P$_2$S$_3$ in P2$_1$/c, monoclinic by r2SCAN+rVV10 → interlayer sliding barrier 4.60 meV/Å², interlayer sliding barrier (at the harder gap if there are two) 4.60 meV/Å²
NbTe$_2$ in R$\bar{3}$c, rhombohedral by r2SCAN+D4 → interlayer sliding barrier 1.12 meV/Å², interlayer sliding barrier (at the harder gap if there are two) 1.12 meV/Å²
Bi$_2$Te$_3$ in P6$_3$mc, hexagonal by r2SCAN+D4 → interlayer sliding barrier 1.58 meV/Å², interlayer sliding barrier (at the harder gap if there are two) 1.58 meV/Å²